Calculated properties

At the DSH level, ordered NaSe₀.₅S₀.₅ (P6₃mc) (+1.6% (10-10) biaxial strain, out-of-plane dimension fixed) shows a theoretical minimum direct band gap of 2.514 eV.